Computed values

Compound; Symmetry; System; Theory; Remark; Result
Sr2Al2O5; Ima2, no. 46; substitutional nitrogen impurity at the oxygen site (NO), on the 8c site with fractional coordinates (0.14, 0.05, 0.49); r²SCAN with HSE06 band edges; -; emission linewidth at 300 K for electron capture by the 0 charge state 0.73 eV
scheelite-type YVO4; I4_1/a, no. 88; substitutional magnesium impurity at the yttrium site (Mg_{Y}); r²SCAN with HSE06 band edges; further charges may be stable; emission linewidth at 300 K for electron capture by the 0 charge state 0.66 eV
Ge2SeS; Pmc2_1, no. 26; substitutional fluorine impurity at the sulfur site (FS); r²SCAN+rVV10 with HSE06 band edges; -; emission linewidth at 300 K for electron capture by the 0 charge state 0.24 eV
TiSn3O8; Immm, no. 71; substitutional nitrogen impurity at the oxygen site (NO), site multiplicity 4, Wyckoff letter h, frac. coords 0 0.2 0.5; HSE; -; spectral width of the emission at T = 300 K (h⁺ capture, initial q = -1) 0.66 eV
CsPrS2; R-3m; Pr on Cs's site; r²SCAN+rVV10 with HSE06 band edges; further charges may be stable; spectral width of the emission at T = 300 K (h⁺ capture, initial q = +1) 0.40 eV
scheelite-type ScVO4; I4_1/a, no. 88; scandium self-interstitial (Sc_{i}); r²SCAN with HSE06 band edges; -; spectral width of the emission at T = 300 K (h⁺ capture, initial q = +2) 0.62 eV
SrHfO3; Pnma; Co on Hf's site; r²SCAN with HSE06 band edges; -; emission linewidth at 300 K for electron capture by the 0 charge state 0.56 eV
BiTaO4; Pnna, no. 52; substitutional tin impurity at the bismuth site (SnBi); r²SCAN with HSE06 band edges; further charges may be stable; emission linewidth at 300 K for electron capture by the 0 charge state 0.63 eV
FeSi4As4; P1, no. 1; substitutional nitrogen impurity at the arsenic site (NAs), Wyckoff position 1a (0.76, 0.66, 0.57); r²SCAN with HSE06 band edges; further charges may be stable; spectral width of the emission at T = 300 K (h⁺ capture, initial q = -2) 0.36 eV
Ca4Ta2O9; P21/c; V on Ta's site, site 4e at 0.17 0.51 0.34; r²SCAN with HSE06 band edges; further charges may be stable; spectral width of the emission at T = 300 K (h⁺ capture, initial q = -1) 0.68 eV
chalcopyrite MgGeAs2; -; germanium self-interstitial (Ge_{i}); HSE; further charges may be stable; spectral width of the emission at T = 300 K (h⁺ capture, initial q = +1) 0.30 eV
Zn2OS; I-42d, no. 122; substitutional vanadium impurity at the zinc site; r²SCAN with HSE06 band edges; -; emission linewidth at 300 K for electron capture by the +2 charge state 0.53 eV
NaZnPO4; P2_1/c, no. 14; substitutional promethium impurity at the sodium site (PmNa); r²SCAN with HSE06 band edges; further charges may be stable; spectral width of the emission at T = 300 K (h⁺ capture, initial q = 0) 0.68 eV
Rb3Ac2BiS6; C2/m, no. 12; sulfur monovacancy (VS), Wyckoff position 8j (0.23, 0.34, 0.71); r²SCAN+rVV10 with HSE06 band edges; -; emission linewidth at 300 K for electron capture by the +2 charge state 0.44 eV
Rb2Te3; Pnma; Se on Te's site, site 4c at 0.01 0.25 0.7; r²SCAN+rVV10 with HSE06 band edges; -; spectral width of the emission at T = 300 K (h⁺ capture, initial q = -2) 0.28 eV
Li3TlTiS4; P-43m, no. 215; titanium-on-lithium antisite (TiLi); r²SCAN+rVV10 with HSE06 band edges; -; spectral width of the emission at T = 300 K (h⁺ capture, initial q = 0) 0.32 eV
Ag2MgSiSe3S; Cm, no. 8; sulfur monovacancy (VS); r²SCAN with HSE06 band edges; -; emission linewidth at 300 K for electron capture by the +2 charge state 0.41 eV
wurtzite GaAs; -; substitutional vanadium impurity at the gallium site; r²SCAN with HSE06 band edges; -; spectral width of the emission at T = 300 K (h⁺ capture, initial q = -1) 0.20 eV
orthorhombic Lu2Mo3O12; -; substitutional cerium impurity at the lutetium site (CeLu); r²SCAN with HSE06 band edges; -; spectral width of the emission at T = 300 K (h⁺ capture, initial q = 0) 0.73 eV
Cd2SeS; P-4m2, no. 115; sulfur-on-cadmium antisite (SCd); r²SCAN+rVV10 with HSE06 band edges; -; emission linewidth at 300 K for electron capture by the +1 charge state 0.42 eV
Ag2MgSnS4; I-4; Sn on Mg's site; r²SCAN with HSE06 band edges; further charges may be stable; emission linewidth at 300 K for electron capture by the +2 charge state 0.35 eV
chalcopyrite BeSiAs2; I-42d; As vacancy; r²SCAN with HSE06 band edges; -; emission linewidth at 300 K for electron capture by the +1 charge state 0.27 eV
GaAl3N4; Pmn21; Ho on Ga's site; r²SCAN with HSE06 band edges; -; emission linewidth at 300 K for electron capture by the +1 charge state 0.52 eV
K3B6O10Br; R3m, no. 160; bromine monovacancy (VBr); r²SCAN with HSE06 band edges; -; spectral width of the emission at T = 300 K (h⁺ capture, initial q = 0) 0.49 eV
Bi3InMo2O12; C2/c, no. 15; bismuth-on-indium antisite (BiIn); r²SCAN with HSE06 band edges; further charges may be stable; emission linewidth at 300 K for electron capture by the +2 charge state 0.65 eV
SrCaTeSe; R3m; N on Se's site; r²SCAN+rVV10 with HSE06 band edges; further charges may be stable; emission linewidth at 300 K for electron capture by the 0 charge state 0.42 eV
Cs5Nb2S4Cl9; Immm, no. 71; substitutional selenium impurity at the chlorine site (SeCl), 8l site at (0, 0.25, 0.13); r²SCAN+rVV10 with HSE06 band edges; further charges may be stable; emission linewidth at 300 K for electron capture by the 0 charge state 0.40 eV
ScAlO3 perovskite; Pnma; Mg on Sc's site; r²SCAN with HSE06 band edges; further charges may be stable; emission linewidth at 300 K for electron capture by the 0 charge state 0.77 eV
Sr3Sc4O9; R3; O vacancy, site 9b at 0.01 0.57 0.03; r²SCAN with HSE06 band edges; The perfect crystal gains by a distortion that a defect or a carrier set off in another calculation, so it is probably unstable at 0 K, and these numbers are for the undistorted form; spectral width of the emission at T = 300 K (h⁺ capture, initial q = +1) 0.68 eV
MgCdTe2; Pmn2_1, no. 31; cadmium self-interstitial (Cd_{i}); r²SCAN+rVV10 with HSE06 band edges; further charges may be stable; spectral width of the emission at T = 300 K (h⁺ capture, initial q = 0) 0.31 eV
AlTaO4; Pbcn; Ni on Ta's site; r²SCAN with HSE06 band edges; further charges may be stable; emission linewidth at 300 K for electron capture by the -2 charge state 0.64 eV
β-AgVO3; Cm; Tm on Ag's site, site 2a at 0.3 0 0.91; r²SCAN with HSE06 band edges; further charges may be stable; spectral width of the emission at T = 300 K (h⁺ capture, initial q = +1) 0.38 eV